According to rVV10, C3H3BrN2O3 (P2_1/m) has a conventional cell volume of 280.8 Å³ and a number of formula units Z of 2.
At the r2SCAN level, LaRuRhSiP (C2) shows a conventional cell volume of 172.7 Å³ and a number of formula units Z of 2.
According to r2SCAN, NbZrTi2As2 (Cmcm) has a conventional cell volume of 407.3 Å³ and a number of formula units Z of 4.
At the PET-MAD-S 1.6 (machine-learned potential) level, CuHfTiW (Imm2) shows a conventional cell volume of 129.6 Å³, a number of formula units Z of 2 and a volume per atom of 16.20 Å³.
At the r2SCAN+rVV10 level, C2La5Li4 (I4/mmm) shows a conventional cell volume (Z = 2) of 529.1 Å³ and a volume per atom of 24.05 Å³.
At the r2SCAN level, In2LaPd2 (P2_1/m) shows a conventional cell volume (Z = 4) of 432.6 Å³.
According to BEEF-vdW, CsCu3S2 (C2/m) has a conventional cell volume of 499.1 Å³ and a number of atoms in the cell of 24.
According to r2SCAN, double perovskite Ca2O6SiTi has a conventional cell volume of 407.2 Å³ and a number of formula units Z of 4.
At the PBEsol level, C2RuW (P3m1) shows a conventional cell volume of 48.21 Å³ and a number of atoms in the cell of 4.
At the r2SCAN+rVV10 level, Al2CoPt (P2_1) shows a conventional cell volume of 106.9 Å³ and a number of atoms in the cell of 8.
According to PBEsol, PbSi3 (Fmm2) has a conventional cell volume of 408.2 Å³ and a number of formula units Z of 4.
According to r2SCAN, Hg3In2S6 (R3) has a conventional cell volume (hexagonal axes, 33 atoms) of 871.9 Å³ and a volume per atom of 26.42 Å³.
At the r2SCAN+rVV10 level, HfN5Y4 (I4/m) shows a conventional cell volume (Z = 2) of 275.8 Å³.
According to PBEsol, CaCr2O6 (C2/m) has a conventional cell volume of 254.7 Å³ and a number of atoms in the cell of 18.
At the r2SCAN level, PdPt7Si4 (I-42m) shows a conventional cell volume of 370.1 Å³ and a number of formula units Z of 2.
According to PBEsol, N2OSiTi (Cc) has a conventional cell volume of 281.8 Å³, a number of formula units Z of 4 and a volume per atom of 14.09 Å³.
At the LDA level, RhSr2Zn (R3m) shows a conventional cell volume (hexagonal axes) of 351.8 Å³ and a number of atoms in the cell of 12.
According to PBE, Mg3Mn5O12 (P1) has a conventional cell volume (Z = 1) of 197.8 Å³.
At the r2SCAN level, Mo5Ni2Se13 (P-6m2) shows a conventional cell volume of 419.4 Å³ and a number of atoms in the cell of 20.
At the BEEF-vdW level, Hf3Si4Ta4Ti (Amm2) shows a conventional cell volume of 406.7 Å³, a number of formula units Z of 2 and a volume per atom of 16.94 Å³.
According to r2SCAN, Ru2SbSc (Fm-3m) has a conventional cell volume (Z = 4) of 255.4 Å³.
At the r2SCAN level, CGe3Si4 (Amm2) shows a conventional cell volume (16 atoms) of 295.2 Å³ and a volume per atom of 18.45 Å³.
At the r2SCAN level, AuCd4 (I4/m) shows a conventional cell volume of 201.0 Å³, a number of formula units Z of 2 and a volume per atom of 20.10 Å³.
At the r2SCAN+rVV10 level, BCsK2S5Sn (P-1) shows a conventional cell volume (20 atoms) of 562.8 Å³.
At the SevenNet-0 (machine-learned potential) level, MgSb2Sr2 (Cmc2_1) shows a conventional cell volume of 693.2 Å³ and a number of formula units Z of 4.
According to r2SCAN, K2MgCd7 (I4/mmm) has a conventional cell volume of 567.0 Å³ and a number of formula units Z of 2.
At the r2SCAN level, LiAgCdSnSe4 (Pc) shows a conventional cell volume of 434.9 Å³, a number of atoms in the cell of 16 and a volume per atom of 27.18 Å³.
According to HSE06+D3, Hg2SSe (R3m) has a conventional cell volume (hexagonal axes) of 318.4 Å³ and a number of formula units Z of 3.
According to PBE, BeS2Zn (I-42d) has a conventional cell volume (Z = 4) of 273.4 Å³.
According to vdW-DF-cx, Na4Br3F (Pm-3m) has a conventional cell volume (8 atoms) of 196.0 Å³.
According to r2SCAN, L12 InLa3 (Pm-3m) has a conventional cell volume (4 atoms) of 130.8 Å³.
At the PBEsol level, V5W3 (Cmmm) shows a conventional cell volume of 223.7 Å³ and a number of atoms in the cell of 16.